HfC (space group P63mc) / GGA-PBE / volume of the conventional unit cell 118.0 Å³ / number of formula units Z 4 / volume per atom 14.75 Å³
tetragonal Mg₄SSe₂Te (space group I4̄2m) / r²SCAN / volume of the conventional unit cell 432.0 Å³ / number of atoms in the cell 16
trigonal Cd₂HgSe₃Te₃Zn₃ (space group P31m) / GGA-PBEsol / volume of the conventional unit cell 337.7 Å³ / number of atoms in the cell 12 / volume per atom 28.14 Å³
orthorhombic Ca₂HSb (space group Cmcm) / r²SCAN / volume of the conventional unit cell (16 atoms) 384.8 Å³ / volume per atom 24.05 Å³
CsPbOF (space group P4/nmm) / r²SCAN+rVV10 / volume of the conventional unit cell 223.8 Å³ / number of formula units Z 2
hexagonal AgZn₃ (space group P6̄m2) / HSE / volume of the conventional unit cell 62.49 Å³ / number of atoms in the cell 4
trigonal CsInO₈W₂ (space group P3̄m1) / r²SCAN / volume of the conventional unit cell (Z = 1) 244.9 Å³
trigonal As₂Mg₂Se₃Te₂ (space group P3̄m1) / r²SCAN+rVV10 / volume of the conventional unit cell (9 atoms) 217.1 Å³ / volume per atom 24.12 Å³
orthorhombic Hg₂S₂Se₂Ti (space group Fmm2) / GGA-PBEsol / volume of the conventional unit cell (28 atoms) 734.2 Å³
monoclinic S₄SiSr₂ (space group P2₁/m) / r²SCAN / volume of the conventional unit cell 344.8 Å³ / number of atoms in the cell 14 / volume per atom 24.63 Å³
In4Ga2As3Sb3 (space group P3m1) / LDA / volume of the conventional unit cell (12 atoms) 344.8 Å³
orthorhombic NbP₂Ta (space group Imm2) / GGA-PBEsol / volume of the conventional unit cell 124.0 Å³ / number of formula units Z 2
tetragonal BrCa₂Sb (space group P4/mmm) / MACE-MPA-0 (machine-learned potential) / volume of the conventional unit cell (Z = 1) 124.5 Å³
NbCuNi6 (space group Cmmm) / r²SCAN / volume of the conventional unit cell 182.2 Å³ / number of formula units Z 2 / volume per atom 11.39 Å³
triclinic As₇CGeIn₇S₃₂ (space group P1) / r²SCAN+rVV10 / volume of the conventional unit cell 1180 Å³ / number of formula units Z 1 / volume per atom 24.59 Å³
4H-Cu (space group P6₃/mmc) / r²SCAN / volume of the conventional unit cell (4 atoms) 45.75 Å³
orthorhombic O₄Sn₃Zn (space group Amm2) / rVV10 / volume of the conventional unit cell (16 atoms) 295.1 Å³ / volume per atom 18.45 Å³
tetragonal GeLa₂Ni₄Sb₃ (space group P4̄m2) / SevenNet-0 (machine-learned potential) / volume of the conventional unit cell 196.2 Å³ / number of formula units Z 1
rhombohedral N₂PbV (space group R3̄m) / PET-OMat-S (machine-learned potential) / volume of the conventional unit cell (hexagonal axes) 156.2 Å³ / number of formula units Z 3 / volume per atom 13.02 Å³
tetragonal Co₈CrMo (space group P4/m) / BEEF-vdW (remark: doubtful) / volume of the conventional unit cell (10 atoms) 114.0 Å³
tetragonal In₂SSiTe₂ (space group I4mm) / PET-OMat-S (machine-learned potential) / volume of the conventional unit cell 344.4 Å³ / number of formula units Z 2
tetragonal CrMoV₂ (space group P4/mmm) / MS-B86bl / volume of the conventional unit cell 53.21 Å³ / number of atoms in the cell 4 / volume per atom 13.30 Å³
monoclinic Mg₅Ni₂Y₄ (space group P2/m) / r²SCAN / volume of the conventional unit cell 268.9 Å³ / number of formula units Z 1
CrB-type PdZr / vdW-DF3-opt2 / volume of the conventional unit cell 150.6 Å³ / number of formula units Z 4